At the r2SCAN level, Ba$_{4}$PtAu [P4/mmm] shows an E$_{hull}$ of 36 meV atom⁻¹, a cohesive energy per atom of 3.49 eV/atom, a density of states at the Fermi level of 0.54 per eV per atom, a γ$_{bare}$ of 7.68 mJ/(mol K²), a density of 6.62 g/cm³ and a formation energy E$_{f}$ calculated with spin–orbit coupling (SOC) of -0.596 eV/atom.
At the r2SCAN level, ZrTiW4 [F-43m] shows an E$_{hull}$ of 65 meV atom⁻¹, a cohesive energy per atom of 7.08 eV/atom, a density of states at the Fermi level of 0.38 per eV per atom, a γ$_{bare}$ of 5.34 mJ/(mol K²), a density of 13.55 g/cm³ and a formation energy E$_{f}$ calculated with spin–orbit coupling (SOC) of -0.021 eV/atom.
According to r2SCAN, ScZr$_{2}$Ni$_{9}$ [R$\bar{3}$m] has an E$_{hull}$ of 52 meV atom⁻¹, a cohesive energy per atom of 5.16 eV/atom, a density of states at the Fermi level of 0.86 per eV per atom, a γ$_{bare}$ of 24.5 mJ/(mol K²) and a density of 8.03 g/cm³.
According to r2SCAN+rVV10, non-crystalline hafnium silicon aluminum oxynitride (Si/(Hf+Si+Al) = 0.28, Al/(Hf+Si+Al) = 0.05, N/(N+O) = 0.5) (remark: a learned potential made the glass) has a phonon entropy S$_{ph}$ (T = 300 K) of 2.16 k_B per atom and a phonon zero-point energy of 80.0 meV atom⁻¹.
At the r2SCAN level, LaMo6Se8 [R-3] shows an E$_{hull}$ of 0.0 meV atom⁻¹, a cohesive energy per atom of 4.76 eV/atom, a density of states at the Fermi level of 0.51 per eV per atom, a γ$_{bare}$ of 18.0 mJ/(mol K²) and a density of 7.00 g/cm³.
At the r2SCAN level, Mg$_{4}$Au$_{2}$In [R$\bar{3}$m] shows an E$_{hull}$ of 34 meV atom⁻¹, a cohesive energy per atom of 2.71 eV/atom, a density of states at the Fermi level of 0.34 per eV per atom, a γ$_{bare}$ of 5.53 mJ/(mol K²), a density of 7.11 g/cm³ and a formation energy E$_{f}$ calculated with spin–orbit coupling (SOC) of -0.430 eV/atom.
At the PBEsol+DMFT level, LuRhAu$_{2}$ [P4/mmm] shows a Sommerfeld constant of 1.256 mJ/(mol K²).
At the r2SCAN+U level, SrLaNiO$_{4}$ [Cmcm] shows a heat capacity C$_{v}$ at 50 K of 25.2 J/(mol K), a heat capacity C$_{v}$ at 100 K of 71.4 J/(mol K), a heat capacity C$_{v}$ at 200 K of 126.0 J/(mol K), a heat capacity C$_{v}$ at 298 K of 148.4 J/(mol K), a heat capacity C$_{v}$ at 600 K of 167.3 J/(mol K) and a heat capacity C$_{v}$ at 1000 K of 171.5 J/(mol K).
According to PBEsol+DMFT, IrRh$_{2}$Al$_{3}$ [Cmmm] has a Sommerfeld constant of 4.476 mJ/(mol K²).
At the r2SCAN level, TaRh$_{4}$Pt$_{7}$ [P$\bar{1}$] shows an E$_{hull}$ of 55 meV atom⁻¹, a cohesive energy per atom of 6.07 eV/atom, a density of states at the Fermi level of 1.23 per eV per atom, a γ$_{bare}$ of 34.7 mJ/(mol K²), a density of 18.19 g/cm³ and a formation energy E$_{f}$ calculated with spin–orbit coupling (SOC) of -0.274 eV/atom.
According to r2SCAN, RhPdZn$_{6}$ [P4/mmm] has an E$_{hull}$ of 28 meV atom⁻¹, a cohesive energy per atom of 2.65 eV/atom, a density of states at the Fermi level of 0.35 per eV per atom, a γ$_{bare}$ of 6.64 mJ/(mol K²) and a density of 9.14 g/cm³.
According to r2SCAN, WFe$_{4}$Al [F$\bar{4}$3m] has an E$_{hull}$ of 171 meV atom⁻¹, a cohesive energy per atom of 5.00 eV/atom, a density of states at the Fermi level of 0.61 per eV per atom, a γ$_{bare}$ of 8.64 mJ/(mol K²), a density of 9.51 g/cm³ and a formation energy E$_{f}$ calculated with spin–orbit coupling (SOC) of 0.045 eV/atom.
According to PBEsol+DMFT, ZrVInC [P-3m1] has a Sommerfeld constant of 7.612 mJ/(mol K²).
At the r2SCAN+rVV10 level, LaY$_{4}$Se$_{6}$ [Cmcm] shows an E$_{hull}$ of 14 meV atom⁻¹, a cohesive energy per atom of 5.62 eV/atom, a density of states at the Fermi level of 0.33 per eV per atom, a γ$_{bare}$ of 8.6 mJ/(mol K²) and a density of 5.75 g/cm³.
According to r2SCAN, CuSc$_{5}$Se$_{8}$ [F$\bar{4}$3m] has a S$_{vib}$(50 K) of 56 J/(mol K), a S$_{vib}$(100 K) of 172 J/(mol K), a S$_{vib}$(200 K) of 363 J/(mol K), a S$_{vib}$(298 K) of 490 J/(mol K), a S$_{vib}$(600 K) of 727 J/(mol K) and a S$_{vib}$(1000 K) of 904 J/(mol K).
At the r2SCAN level, Ba$_{2}$Bi$_{2}$Si$_{4}$O$_{13}$ [C2/c] shows a heat capacity C$_{v}$ at 50 K of 86 J/(mol K), a heat capacity C$_{v}$ at 100 K of 178 J/(mol K), a heat capacity C$_{v}$ at 200 K of 298 J/(mol K), a heat capacity C$_{v}$ at 298 K of 370 J/(mol K), a heat capacity C$_{v}$ at 600 K of 466 J/(mol K) and a heat capacity C$_{v}$ at 1000 K of 500 J/(mol K).
According to r2SCAN, YSc2Au6 [C2/m] has an E$_{hull}$ of 96 meV atom⁻¹, a cohesive energy per atom of 4.43 eV/atom, a density of states at the Fermi level of 0.44 per eV per atom, a γ$_{bare}$ of 9.27 mJ/(mol K²), a density of 12.98 g/cm³ and a formation energy E$_{f}$ calculated with spin–orbit coupling (SOC) of -0.808 eV/atom.
According to r2SCAN, AuSn$_{2}$ alloyed with Zn at 8 of 16 Sn positions (remark: it fails the test of stability) has a volume change vs. the unreacted elements of 4.72 %, a heat of formation of -0.121 eV/atom and an energy with respect to the most stable combination of other phases of 0.061 eV/atom.
At the PBEsol+DMFT level, Co2Pt2Cu3 [C2/m] (+1.5% biaxial strain in the (001) plane) shows a Sommerfeld constant of 170.24 mJ/(mol K²).
According to r2SCAN, LaTaO$_{4}$ [P2/c] has a heat capacity C$_{v}$ at 50 K of 21.0 J/(mol K), a heat capacity C$_{v}$ at 100 K of 52.8 J/(mol K), a heat capacity C$_{v}$ at 200 K of 94.8 J/(mol K), a heat capacity C$_{v}$ at 298 K of 116.4 J/(mol K), a heat capacity C$_{v}$ at 600 K of 139.2 J/(mol K) and a heat capacity C$_{v}$ at 1000 K of 145.8 J/(mol K).
According to r2SCAN, Hf$_{2}$Ni$_{2}$Cu [P4/mbm] has an E$_{hull}$ of 69 meV atom⁻¹, a cohesive energy per atom of 5.54 eV/atom, a density of states at the Fermi level of 0.63 per eV per atom, a γ$_{bare}$ of 7.40 mJ/(mol K²), a density of 11.72 g/cm³ and a formation energy E$_{f}$ calculated with spin–orbit coupling (SOC) of -0.363 eV/atom.
At the r2SCAN+rVV10 level, amorphous Ge50Ga16S34 (remark: a learned potential made the glass) shows a phonon entropy S$_{ph}$ (T = 300 K) of 3.88 k_B per atom and a phonon zero-point energy of 35.9 meV atom⁻¹.
According to r2SCAN, CaRhSn [P4/nmm] has an E$_{hull}$ of 18 meV atom⁻¹, a cohesive energy per atom of 4.33 eV/atom, a density of states at the Fermi level of 0.59 per eV per atom, a γ$_{bare}$ of 4.17 mJ/(mol K²), a density of 6.24 g/cm³ and a formation energy E$_{f}$ calculated with spin–orbit coupling (SOC) of -0.731 eV/atom.
According to PBEsol+DMFT, Rb$_{3}$MoSe$_{4}$ [I$\bar{4}$3m] has a Sommerfeld constant of 27.616 mJ/(mol K²).
At the r2SCAN level, GaSb [R$\bar{3}$m] shows a frequency of the lowest Γ-point optical mode (negative values denote imaginary frequencies) of 35.99 cm⁻¹, a mean coefficient of linear thermal expansion at room temperature of 7.737 ppm/°C, a linear thermal expansion coefficient perpendicular to the c axis at room temperature of 8.342 ppm/°C, a linear thermal expansivity along c at room temperature of 6.526 ppm/°C, a Grüneisen constant γ at room temperature of 0.875 and a constant-pressure heat capacity (Cp) at room temperature of 47.94 J/(mol K). As measured, GaSb (F-43m) has a Grüneisen parameter of 0.75 (high-temperature value, thermal expansion) and a heat capacity of 11.6 cal/(mol K) (298 K, calorimetry). As measured, GaSb (cubic, F-43m) has a linear thermal expansion coefficient of 6.1 10⁻⁶/K (single crystal, 300 K). As measured, GaSb (zincblende, F-43m) has a linear thermal expansion coefficient of 6.9 10⁻⁶/K (300 K) and a linear thermal expansion coefficient of 6.02 10⁻⁶/K (300 K).
At the r2SCAN+rVV10 level, LiMn$_{2}$ZrSe$_{6}$ [P$\bar{3}$m1] shows an E$_{hull}$ of 42 meV atom⁻¹, a cohesive energy per atom of 4.13 eV/atom, a density of states at the Fermi level of 0.22 per eV per atom, a γ$_{bare}$ of 5.2 mJ/(mol K²) and a density of 5.28 g/cm³.
At the PET-OMAD-S (machine-learned potential) level, Mg$_{2}$CdC$_{3}$N$_{6}$ [C2/m] shows a mean coefficient of linear thermal expansion at room temperature of 10.76 ppm/°C, a Grüneisen constant γ at room temperature of 1.175, a constant-pressure heat capacity (Cp) at room temperature of 204.8 J/(mol K) and an entropy S at T = 298.15 K of 204.0 J/(mol K).
At the r2SCAN level, SiSn [Pmma] shows a frequency of the lowest Γ-point optical mode (negative values denote imaginary frequencies) of 67.59 cm⁻¹, a mean coefficient of linear thermal expansion at room temperature of 4.676 ppm/°C, a Grüneisen constant γ at room temperature of 0.642, a constant-pressure heat capacity (Cp) at room temperature of 44.88 J/(mol K) and an entropy S at T = 298.15 K of 61.42 J/(mol K).
At the r2SCAN level, Sr2PdPt4Sb3 [P-4m2] shows an E$_{hull}$ of 24 meV atom⁻¹, a cohesive energy per atom of 4.60 eV/atom, a density of states at the Fermi level of 0.50 per eV per atom, a γ$_{bare}$ of 11.8 mJ/(mol K²), a density of 10.59 g/cm³ and a formation energy E$_{f}$ calculated with spin–orbit coupling (SOC) of -0.761 eV/atom.
At the r2SCAN level, KAsO$_{2}$ [Pbcm] shows a S$_{vib}$(50 K) of 12.8 J/(mol K), a S$_{vib}$(100 K) of 38.0 J/(mol K), a S$_{vib}$(200 K) of 79.2 J/(mol K), a S$_{vib}$(298 K) of 110.0 J/(mol K), a S$_{vib}$(600 K) of 172.0 J/(mol K) and a S$_{vib}$(1000 K) of 220.8 J/(mol K).
According to r2SCAN, ScCu2Zn [Fm-3m] has an E$_{hull}$ of 26 meV atom⁻¹, a cohesive energy per atom of 3.58 eV/atom, a density of states at the Fermi level of 0.57 per eV per atom, a γ$_{bare}$ of 5.36 mJ/(mol K²) and a density of 6.85 g/cm³.
At the PBEsol+DMFT level, the PdNiSn$_{4}$ (101) surface [P4/mmm] (t$_{film}$ = 3.7 Å) shows a Sommerfeld constant of 13.044 mJ/(mol K²).